DFT results

At the r2SCAN meta-GGA level, MgB3N3Se (P-3, No. 147) shows an average volume per atom of 13.8 A^3/atom.
According to r2SCAN meta-GGA, BaTi4(PO4)6 (R-3, No. 148) (at 600 K) has a lattice thermal conductivity along the a axis of 1.4 W m⁻¹ K⁻¹, a lattice contribution to the b-axis thermal conductivity of 1.4 W m⁻¹ K⁻¹ and a c-axis phonon thermal conductivity k_ph of 1.5 W m⁻¹ K⁻¹.
According to r2SCAN meta-GGA, Zr2Ni6Zn (C2/m, No. 12) has a C44 of 60.6 GPa, a C55 of 69.9 GPa, a C66 of 72.8 GPa, a C15 of -14.6 GPa, a C25 of 30.8 GPa and a C35 of -5.8 GPa.
At the r2SCAN+rVV10 with HSE06 band edges level, a ZrSiSe(001) [P4/nmm]/PbTiO3(100) [P4mm] stack (remark: this method failed a lab check: a barrier's change between two metals on one substrate) shows a barrier height Φ_Bn of 1.77 eV and a barrier height Φ_Bp of 1.09 eV.